Computed values

GaTh2As (I4_1/amd, tetragonal) by HSE06 => theoretical electronic band gap 0.00 eV
MgCdSi2As4 (I-4), Ag on Cd's site by the study of a defect (r2SCAN, against HSE06's band edges, with one trapped carrier's self-interaction removed) => defect formation energy E_f (EF at midgap, most favorable chemical potentials) 0.36 eV, E_form (lowest-energy defect site, midgap EF, growth conditions favouring the defect) 0.36 eV